Computed values

crystal	space group	case	theory	result
orthorhombic BaFeN2	Cmce	-	r2SCAN shifted to the HSE06 gap	refractive index n (λ → ∞) 3.26; high-frequency relative permittivity 10.6; refractive index at 589 nm 3.23; long-wavelength refractive-index anisotropy 0.865; double refraction for 589 nm light 0.222; absorption threshold for vertical transitions at α = 1 μm⁻¹ 1.76 eV
monoclinic RbKSiSe3	C2/m	-	r2SCAN+rVV10	energy above the hull (EAH) 0.0 meV per atom; cohesive energy of the solid 3.59 eV per atom; theoretical density 3.44 g/cm3
monoclinic Ti2W3N5(10-3) slab	Cm	-	r²SCAN	specific surface energy 2.58 J/m²
SrNiF6(11-20) (R-3m)/TeO2(101) (P4_12_12)	-	-	r2SCAN+rVV10	W_sep 0.458 J/m²; minimum distance across the interface d_min 2.03 angstrom; dipole potential step across the interface 1.94 eV
trigonal Ba7AgGa5Se15	P31c	-	r2SCAN+rVV10	ab-plane hole mass 2.1 m_0; effective mass of holes in the c direction 4.0 m_0
AuCuGa2O4	P-6m2	at 8 GPa	HSE06	unit-cell edge length a 2.944 angstrom; lattice parameter c 11.75 angstrom; theoretical density 8.734 g/cm3; average nearest-neighbor distance ⟨d_NN⟩ 1.927 angstrom; minimum distance from O to its nearest neighbors 1.831 angstrom; longest O bond length in the first coordination shell 2.058 angstrom
monoclinic ordered W0.3125Mo0.6875	Pm	-	r²SCAN	product of resistivity and electron mean free path along the least favourable axis 9.03 ×10⁻¹⁶ Ω m²
triclinic CsC4O3N2H4I	P-1	p-type conduction	HSE06 + spin-orbit coupling	maximum S²σ/τ at 300 K 7.1 ×10¹⁰ W/(m K² s); maximum S²σ/τ at 600 K 7.4 ×10¹⁰ W/(m K² s); maximum S²σ/τ at 900 K 7.1 ×10¹⁰ W/(m K² s)
LaPtAl2	Cmcm	-	r²SCAN	C11 185 GPa; C12 50.9 GPa; C13 87.2 GPa; C22 131 GPa; C23 47.8 GPa; C33 145 GPa
TaN-terminated ε-TaN-structured TaN(11−21)–Mo(110) interface	-	-	r2SCAN+rVV10	W_sep 3.63 J/m²; adhesion energy W_ad (capped at twice the metal's surface energy) 3.63 J/m²; Young contact angle θ_Y 86 degrees; separation between the metal and substrate slabs 2.02 angstrom
rhombohedral Li4ErTm3Te8	R-3m	-	r2SCAN+rVV10	energy separation between the two highest valence bands 0.00 eV
triclinic Li3ZnGaS4	P1	treated as non-magnetic	r²SCAN	theoretical density 2.79 g/cm3; cohesive energy of the solid 3.52 eV per atom